First-principles data

| compound | symmetry | method | remark | result |
|---|---|---|---|---|
| MgSn2F6 | P21/c | r2SCAN | - | volume of the conventional unit cell (Z = 2) 343.3 Å³ |
| KN3 | R-3m | PBEsol | - | volume of the conventional unit cell (hexagonal axes) 240.1 Å³; number of atoms in the cell 12 |
| pyrochlore-type scandium disilicate | - | PBEsol | - | volume of the conventional unit cell (88 atoms) 802.2 Å³ |
| Cs4KCuBi2 | R-3m | PBEsol | - | volume of the conventional unit cell (hexagonal axes) 1053 Å³; number of atoms in the cell 24; volume per atom 43.86 Å³ |
| La₆PSb₅ | C2/m | r2SCAN | - | volume of the conventional unit cell 817.0 Å³; number of formula units Z 2; volume per atom 34.04 Å³ |
| Ti3W2 | R-3m | HISS | - | volume of the conventional unit cell (hexagonal axes, 15 atoms) 244.9 Å³; volume per atom 16.33 Å³ |
| MgZn₃Hg₂Te₂Se₄ | Cm | r2SCAN | - | volume of the conventional unit cell (24 atoms) 658.8 Å³ |
| ilmenite NaSbO3 | R-3 | RPBE | - | volume of the conventional unit cell (hexagonal axes) 426.5 Å³; number of atoms in the cell 30 |
| V3PTe3 | P63/m | r2SCAN | - | volume of the conventional unit cell 328.3 Å³; number of atoms in the cell 14 |
| BaPb₂MgF₈ | P4/mmm | HSE06 | - | volume of the conventional unit cell (Z = 1) 182.2 Å³ |
| AgAu₂Al₃In | Amm2 | r2SCAN | - | volume of the conventional unit cell 498.1 Å³; number of atoms in the cell 28 |
| In₄GaBAl₂Sb₈ | Cm | PBEsol | - | volume of the conventional unit cell (32 atoms) 975.8 Å³ |
| InGa5P4As2 | P3m1 | r2SCAN50 | - | volume of the conventional unit cell (Z = 1) 257.3 Å³; volume per atom 21.44 Å³ |
| La2NiCdSb4 | P-4m2 | r2SCAN | - | volume of the conventional unit cell 209.4 Å³; number of formula units Z 1; volume per atom 26.18 Å³ |
| GeSiO₄ | I4̄ | r2SCAN | - | volume of the conventional unit cell 183.4 Å³; number of formula units Z 2 |
| iron telluride (FeTe) | P6₃/mmc | r2SCAN | - | volume of the conventional unit cell 79.88 Å³; number of formula units Z 2; volume per atom 19.97 Å³ |
| Ba₂SrCaO₄ | P4/mmm | SCAN+rVV10 | - | volume of the conventional unit cell 148.1 Å³; number of formula units Z 1; volume per atom 18.51 Å³ |
| C₅H₅N₅O₅ | C2/c | r2SCAN+rVV10 | - | volume of the conventional unit cell (Z = 4) 712.8 Å³ |
| Ag3Cu3Ga2 | Pmmm | BEEF-vdW | - | volume of the conventional unit cell (Z = 1) 125.5 Å³ |
| NaSbBr6 | P42/m | r2SCAN+rVV10 | - | volume of the conventional unit cell 494.1 Å³; number of atoms in the cell 16; volume per atom 30.88 Å³ |
| cubic yttrium oxide | Ia3̄ | MACE-MPA-0 (machine-learned potential) | - | volume of the conventional unit cell (80 atoms) 1226 Å³ |
| Pd6NiIn5 | Immm | PBEsol | - | volume of the conventional unit cell 393.4 Å³; number of atoms in the cell 24 |
| FePtF₆ | R3̄ | PBEsol | - | volume of the conventional unit cell (hexagonal axes, Z = 3) 311.8 Å³; volume per atom 12.99 Å³ |
| ScZn₃GaS₆ | R3m | PBE0 | - | volume of the conventional unit cell (hexagonal axes) 673.8 Å³; number of atoms in the cell 33; volume per atom 20.42 Å³ |
| C₁₈H₂₆Mo₄N₆O₁₄ | P1̄ | r2SCAN+rVV10 | - | volume of the conventional unit cell 622.2 Å³; number of atoms in the cell 68 |
| TaAgAl | Imma | optPBE-vdW | - | volume of the conventional unit cell (12 atoms) 200.2 Å³ |
| Ti3MoAl2 | P4/mmm | LDA | - | volume of the conventional unit cell 91.65 Å³; number of atoms in the cell 6 |
| YScRhPd | Imm2 | HSE06 | - | volume of the conventional unit cell (Z = 2) 151.7 Å³ |
| B₄PAs₂Sb | R3m | LDA | - | volume of the conventional unit cell (hexagonal axes, Z = 3) 334.0 Å³; volume per atom 13.91 Å³ |
| CaLuS₂ | R3̄m | r2SCAN | - | volume of the conventional unit cell (hexagonal axes, Z = 3) 250.3 Å³ |
| indium(I) selenide (In₂Se) | I4/mmm | SevenNet-l3i5 (machine-learned potential) | doubtful: it relaxed to a cell whose proportions differ from the given one's by over 8% | volume of the conventional unit cell (6 atoms) 208.2 Å³ |
| Ta₂CN | P4/mmm | r2SCAN | - | volume of the conventional unit cell (Z = 1) 43.44 Å³; volume per atom 10.86 Å³ |